Computed values

At the r²SCAN level, SrCaMgSi₂O₇ (P2₁) shows a conventional cell volume (24 atoms) of 318.5 Å³ and a volume per atom of 13.27 Å³.
According to r2SCAN+rVV10, AgAlSiSe₄ (I4̄) has a unit cell volume of 349.3 Å³ and a number of formula units Z of 2.
At the LDA level, CuZr (Cmcm) shows a conventional cell volume of 131.0 Å³ and a number of formula units Z of 4.
According to r²SCAN, CdHgZnSe₃ (P3m1) has a volume of the unit cell (6 atoms) of 161.8 Å³.
According to r²SCAN, LiOsIF5 (P4/n) has a volume of the conventional unit cell of 282.1 Å³ and a number of atoms in the cell of 16.
At the GGA-PBEsol level, Pt₅Cu (P4/mmm) shows a unit-cell volume (Z = 1) of 86.63 Å³.
According to r2SCAN+rVV10, Ag₂Cd₃Br₈ (R3̄m) has a unit cell volume (hexagonal axes) of 1101 Å³ and a number of atoms in the cell of 39.
At the LDA level, BaNiGe (Pnma) shows a conventional cell volume of 278.5 Å³, a number of formula units Z of 4 and a volume per atom of 23.21 Å³.
At the LDA level, GaBP₂ (P4̄m2) shows a conventional cell volume of 61.48 Å³, a number of atoms in the cell of 4 and a volume per atom of 15.37 Å³.
At the PBE+D3(BJ) level, CsK₂TeH (P4/mmm) shows a unit-cell volume of 170.1 Å³ and a number of formula units Z of 1.
According to rMS-RPBEl, Mg₂ZnO₃ (P3̄m1) has a unit cell volume of 58.87 Å³, a number of formula units Z of 1 and a volume per atom of 9.811 Å³.
At the LDA level, TiNiSn (titanium nickel stannide) (Amm2) shows a cell volume V of 378.3 Å³ and a number of atoms in the cell of 24.
According to PET-OMat-S (machine-learned potential), V5Al4 (I4/mmm) has a conventional cell volume of 258.0 Å³ and a number of formula units Z of 2.
According to r²SCAN, ZnIn₂SnO₆ (R3) has a volume of the unit cell (hexagonal axes) of 361.2 Å³, a number of formula units Z of 3 and a volume per atom of 12.04 Å³.
According to r²SCAN, Sc₃PtAg₂ (Cmmm) has a cell volume (Z = 4) of 458.6 Å³.
At the HSE level, RuSi₂Al₆ (P6̄2m) shows a cell volume V of 142.2 Å³, a number of atoms in the cell of 9 and a volume per atom of 15.80 Å³.
At the rev-vdW-DF2 level, In₂Ge₂O₅ (P3̄m1) shows a volume of the unit cell (9 atoms) of 122.8 Å³.
At the PET-OMat-S (machine-learned potential) level, CuHf₂P₃ (P4̄m2) shows a unit-cell volume (Z = 1) of 99.75 Å³.
At the rVV10 level, Sn₂Ge₆TeSSe₆ (Cm) shows a unit cell volume (32 atoms) of 844.5 Å³ and a volume per atom of 26.39 Å³.
At the SevenNet-l3i5 (machine-learned potential) level, Sb (Pm-3m) shows a cell volume V (1 atom) of 30.04 Å³.
According to r²SCAN, NdNiGa₄ (Cmcm) has a unit cell volume of 421.7 Å³ and a number of atoms in the cell of 24.
At the BEEF-vdW level, Nb₄Pd₇Pt₅ (Cm) shows a volume of the unit cell (32 atoms) of 510.9 Å³ and a volume per atom of 15.97 Å³.
According to WC, KBiSTe (R3m) has a conventional cell volume (hexagonal axes) of 373.0 Å³ and a number of atoms in the cell of 12.
At the r2SCAN+SOC level, Sn₂PbSi (P6̄m2) shows a cell volume of 258.8 Å³ and a number of formula units Z of 2.